Calculated properties

SrTiSi2O7 (C2); r²SCAN; elastic constant (C11): 314 GPa; elastic constant (C12): 85.2 GPa; elastic constant (C13): 107 GPa; elastic constant (C22): 190 GPa; elastic constant (C23): 120 GPa; elastic constant (C33): 240 GPa
CaSe2O5 (Pbca); r²SCAN; elastic constant (C44): 39.1 GPa; elastic constant (C55): 24.2 GPa; elastic constant (C66): 27.8 GPa
Mg2MnSbO6 (P21/m); r2SCAN+U; elastic constant (C11): 259 GPa; elastic constant (C12): 89.5 GPa; elastic constant (C13): 104 GPa; elastic constant (C22): 306 GPa; elastic constant (C23): 114 GPa; elastic constant (C33): 350 GPa
Pb2Pd(SeO3)2Cl2 (P21/c); r²SCAN; elastic constant (C11): 42.3 GPa; elastic constant (C12): 37.1 GPa; elastic constant (C13): 23.5 GPa; elastic constant (C22): 52.9 GPa; elastic constant (C23): 25.4 GPa; elastic constant (C33): 60.0 GPa
LaMg11Zn (C2/m); r²SCAN; elastic constant (C46): 0.0 GPa
CaMgAg (Pnma); r²SCAN; elastic constant (C44): 28.0 GPa; elastic constant (C55): 14.9 GPa; elastic constant (C66): 26.7 GPa
Mg2Ge3O8 (C2/m); r²SCAN; elastic constant (C46): -4.0 GPa
Y6CP2Te3 (C2/m); r²SCAN; elastic constant (C46): 16.2 GPa
calcium indium sulfide (Cccm); r²SCAN; elastic constant (C44): 10.5 GPa; elastic constant (C55): 16.2 GPa; elastic constant (C66): 18.6 GPa
Sr2CaAu (Cmcm); r²SCAN; elastic constant (C11): 37.0 GPa; elastic constant (C12): 14.3 GPa; elastic constant (C13): 19.2 GPa; elastic constant (C22): 33.9 GPa; elastic constant (C23): 10.0 GPa; elastic constant (C33): 26.9 GPa
C4H6FN3Zn (I-42d); r2SCAN+rVV10; elastic constant (C11): 83.1 GPa; elastic constant (C12): 15.4 GPa; elastic constant (C13): 28.0 GPa; elastic constant (C33): 50.2 GPa; elastic constant (C44): 11.4 GPa; elastic constant (C66): 2.3 GPa
Ag2HgGeTe3S (Cm); r2SCAN+rVV10 and r2SCAN; elastic constant (C11): 44.4 GPa; elastic constant (C12): 28.8 GPa; elastic constant (C13): 36.0 GPa; elastic constant (C22): 65.1 GPa; elastic constant (C23): 33.4 GPa; elastic constant (C33): 47.5 GPa
Nb2Te3 (C2/m); r2SCAN+rVV10; elastic constant (C11): 75.0 GPa; elastic constant (C12): 47.2 GPa; elastic constant (C13): 31.8 GPa; elastic constant (C22): 133 GPa; elastic constant (C23): 49.4 GPa; elastic constant (C33): 119 GPa
Ba2Mg3Ga2 (C2/m); r²SCAN; elastic constant (C46): -1.4 GPa
Sc7Ir2Se2 (Imm2); r²SCAN; elastic constant (C11): 146 GPa; elastic constant (C12): 79.1 GPa; elastic constant (C13): 69.9 GPa; elastic constant (C22): 149 GPa; elastic constant (C23): 65.5 GPa; elastic constant (C33): 121 GPa
AgCuO2 (C2/m); r²SCAN; elastic constant (C11): 53.5 GPa; elastic constant (C12): 40.6 GPa; elastic constant (C13): 41.4 GPa; elastic constant (C22): 307 GPa; elastic constant (C23): 50.3 GPa; elastic constant (C33): 85.8 GPa